PBEsol+DMFT run on Fe₆Ga₂N (No. 123), Cr_Fe (12-fold site), 1-in-24 replacement finished: largest persistent d-electron local moment in the paramagnet = 2.635 μ_B, largest equal-time local magnetic moment of any d shell = 3.198 μ_B